| Compound | Space group | Theory | Unit cell volume (Z = 2) [Å³] |
|---|---|---|---|
| LiPbN | P6<sub>3</sub>mc, #186 | SevenNet-l3i5 (machine-learned potential) | 107.1 |